Computed values

r2SCAN with HSE06's shift run on amorphous (In2O3)0.355(SnO2)0.369(SiO2)0.213(Al2O3)0.064 (remark: a learned potential made the glass) finished: refractive index n at λ = 633 nm = 1.969
r2SCAN with HSE06's shift run on amorphous ZnO–SnO2 (71 mol% ZnO, 29 mol% SnO2) (remark: a learned potential made the glass) finished: refractive index n at λ = 633 nm = 2.090
r2SCAN with HSE06's shift run on amorphous In51Sn24Si14Ga11 oxide (remark: a learned potential made the glass) finished: refractive index n at λ = 633 nm = 1.996
r2SCAN with HSE06's shift run on amorphous Zn48In39Sn13 oxide (remark: a learned potential made the glass) finished: refractive index n at λ = 633 nm = 2.144